Simulation summary

crystal	space group	functional	single-crystal elastic constant C44 [GPa]	single-crystal elastic constant C55 [GPa]	single-crystal elastic constant C66 [GPa]	single-crystal elastic constant C15 [GPa]	single-crystal elastic constant C25 [GPa]	single-crystal elastic constant C35 [GPa]
TeSO4	Cc, #9	DFT-r2SCAN	20.5	17.6	28.2	18.8	-6.1	-1.6